DFT results

TaW (Imma) was studied in r2SCAN, where its Ta-projected ⟨ωph⟩ equals 149 cm^-1 and its W-projected ⟨ωph⟩ equals 154 cm^-1.

Sc_Ni substitutional defect at the interface between NiGe(010) and Ge(001) (1.55 x 10^14 cm^-2) was studied in HSE06 (remark: another sort of site lies lower; a lone dopant may differ; an idealized interface; the same calculation in r2SCAN failed its lab check), where its n-type Schottky barrier height equals 0.48 eV and its barrier height for hole injection from the contact equals 0.27 eV.

The (110) facet of W2MoGe3Si3 (I4mm) (thickness t = 6.9 Å) was studied in HSE06, where its N(E) within ~0.2 eV of EF equals 0.512 states/eV per atom.

Within r2SCAN+rVV10, K2ScPuS4 (P2/m) is found to have a hole mass 2° off the a-axis of 11 m_0 and a hole effective mass along the b axis of 29 m_0.

a-GeAsS (atomic ratio Ge:As:S = 6:15:79) was studied in r2SCAN+rVV10 (remark: a learned potential made the glass), where its harmonic specific heat at 500 K equals 0.582 J/(g K) and its harmonic specific heat at 600 K equals 0.590 J/(g K).

AgInAl2O4 (P-6m2) was studied in RPA@r2SCAN, where its E_form equals -2.32 eV atom⁻¹.

YAg3F6 (R-3c) was studied in r2SCAN (remark: has imaginary modes), where its electronic part of the relative permittivity (εel) equals 2.85, its refractive index (RI) equals 1.69, its double refraction equals 0.044, its reflectance in the transparent region below the gap equals 0.066, its electronic dipole polarizability equals 14.7 Å³ per formula unit and its highest infrared-active longitudinal optical mode frequency equals 465 cm^-1.

Cs2RbBi2Cl9 (P321) was studied in r2SCAN shifted to the HSE06 gap with spin–orbit coupling, where its photon energy at which the direct absorption coefficient reaches 1 μm⁻¹ equals 2.98 eV, its calculated optical absorption onset relative to Eg equals 0.14 eV, its photon energy at which the direct absorption coefficient reaches 10 μm⁻¹ equals 3.16 eV, its coefficient of direct absorption for 589 nm light equals 0.00 per μm and its ideal PCE at 0.5 μm absorber thickness (direct transitions only) equals 4.5 %.

Within r2SCAN, Ca2CoRh2 (Immm) is found to have a Ca-3d N(EF) per eV per Ca atom of 0.15, a Co-3d N(EF) per eV per Co atom of 0.71 and a Rh-4d N(EF) per eV per Rh atom of 0.45.

Tl3BiPu2Te6 (C2/m) was studied in r2SCAN+rVV10 shifted to the HSE06 gap, where its calculated optical absorption onset relative to Eg equals 0.19 eV, its photon energy at which the direct absorption coefficient reaches 10 μm⁻¹ equals 2.01 eV, its coefficient of direct absorption for 589 nm light equals 14 per μm and its ideal PCE at 0.5 μm absorber thickness (direct transitions only) equals 25.4 %.

Heusler Pd2MnGe was studied in r2SCAN+DMFT at 600 K with a fixed double counting, paramagnetic, with an assumed rate for phonons, where its DMFT resistivity at 600 K equals 73 μΩ cm and its DFT+DMFT thermopower S(600 K) equals 23 μV/K.

Within r2SCAN, PdAg2 (I4/mmm) is found to have a Pd-4d N(EF) per eV per Pd atom of 0.44 and an Ag-4d N(EF) per eV per Ag atom of 0.052.

Within HSE06 with spin–orbit coupling, holes in Sr6GeO8 (Fm-3m) is found to have a S at carrier concentration 1e+18 cm⁻³ and T = 600 K of 772 μV/K, a S at carrier concentration 1e+19 cm⁻³ and T = 600 K of 573 μV/K, a S at carrier concentration 1e+20 cm⁻³ and T = 600 K of 375 μV/K and a S at carrier concentration 1e+21 cm⁻³ and T = 600 K of 178 μV/K.

Rb2TlHoF6 (I4/m) was studied in r2SCAN, where its rubidium 4p occupation number per atom equals 6.0, its occupied Rb 4p band center relative to the valence band maximum equals -8.92 eV, its thallium 6s occupation number per atom equals 1.9, its occupied Tl 6s band center relative to the valence band maximum equals -1.94 eV, its thallium 6p occupation number per atom equals 0.4 and its occupied Tl 6p band center relative to the valence band maximum equals -3.10 eV.

Within r2SCAN, CsAsF6 (R-3) is found to have a mean Bader basin volume V_Bader of Cs of 35.8 Å³, a mean Bader basin volume V_Bader of As of 5.0 Å³ and a mean Bader basin volume V_Bader of F of 15.8 Å³.

Ag25Bi3O18 (P-3) was studied in r2SCAN, where its energy above hull (E_hull) equals 0.0 meV per atom, its E_coh equals 3.17 eV atom⁻¹, its D_calc equals 8.21 g/cm³ and its energy of formation including the spin-orbit interaction equals -0.319 eV atom⁻¹.